First-principles data

With PET-MAD-S 1.6+D3(BJ) (machine-learned potential), we obtain for AsBrPo (space group P3m1) a conventional cell volume of 87.74 Å³, a number of atoms in the cell of 3 and a volume per atom of 29.25 Å³.
Calculations on Nb4W5 (space group P-3m1) with PET-OMat-S (machine-learned potential) yield a unit cell volume (Z = 1) of 153.1 Å³.
Calculations on Hf2TiGe2 (space group C2/m) with MACE-MPA-0 (machine-learned potential) yield a unit-cell volume of 363.0 Å³, a number of atoms in the cell of 20 and a volume per atom of 18.15 Å³.
With HSE12s, we obtain for InMgScZn (space group Pmmm) a unit cell volume of 81.79 Å³, a number of formula units Z of 1 and a volume per atom of 20.45 Å³.